Simulation summary

| Crystal | Symmetry | Method | Average distance between Al and its 4 nearest neighbours [angstrom] |
|---|---|---|---|
| ordered AlP0.5Sb0.5 | Cm | hybrid DFT (HSE06) | 2.522 |